Computed values

compound & theory & remark & barrier height Φ_Bn [eV] & barrier height Φ_Bp [eV] \\
\hline
MoS2(0001) [P63/mmc] contacted by Ba3SnO(110) [Pm-3m] & r²SCAN+rVV10 with HSE06 band edges & this method failed a lab check: a barrier's change between two metals on one substrate & 0.35 & 1.10 \\